Compound, Space group, Functional, Remark, Result
Mg2Zn2SnSiO8, "C2/m, monoclinic", r²SCAN+rVV10, -, unit cell volume 291.9 Å³; number of formula units Z 2
Sr3Sn2O7, Cmcm, DFT (r2SCAN), -, cell volume (48 atoms) 681.6 Å³; volume per atom 14.20 Å³
YTaB4, "Pmmm, orthorhombic", DFT (PBEsol), -, cell volume 60.93 Å³; number of atoms in the cell 6
Pb2SnS3, "Immm, orthorhombic", DFT (PBEsol), -, unit cell volume 299.9 Å³; number of formula units Z 2; volume per atom 24.99 Å³
Cu3Au-type ScPt3, -, DFT (r2SCAN), -, unit cell volume (Z = 1) 63.22 Å³
matlockite-type SrFCl, -, SevenNet-l3i5+D3(BJ) (machine-learned potential), -, conventional cell volume (6 atoms) 118.7 Å³
Mn2NbSn, "Fm-3m, cubic", DFT (r2SCAN), -, conventional cell volume 265.3 Å³; number of atoms in the cell 16
PbGe3Se2Te2, "Cm, monoclinic", hybrid DFT (HSE06), -, unit cell volume 438.0 Å³; number of formula units Z 2
AgGa5Te8, "P-42m, tetragonal", PET-OMat-S (machine-learned potential), -, unit-cell volume 454.3 Å³; number of atoms in the cell 14
LaPt2B2C, "I4/mmm, tetragonal", r²SCAN+rVV10, -, cell volume (12 atoms) 160.8 Å³
perovskite-type RbNbO3, Amm2, MACE-MPA-0 (machine-learned potential), -, volume of the conventional unit cell 145.9 Å³; number of formula units Z 2
La3Y3Bi3Te2Se, Cm, vdW-DF-cx, -, volume of the conventional unit cell (24 atoms) 744.9 Å³
CaEu4C3P2, Pnma, DFT (r2SCAN), -, conventional cell volume (40 atoms) 821.2 Å³; volume per atom 20.53 Å³
MgTa11Si8, "P4/m, tetragonal", PET-OMat-S (machine-learned potential), -, volume of the conventional unit cell 318.1 Å³; number of formula units Z 1
TiNb3C4, Cmmm, DFT (r2SCAN), -, unit cell volume (Z = 2) 175.8 Å³
BaCu2SiTe3Se, "Cm, monoclinic", vdW-DF2, doubtful: it relaxed to a cell whose proportions differ from the given one's by over 8%, unit cell volume 510.0 Å³; number of formula units Z 2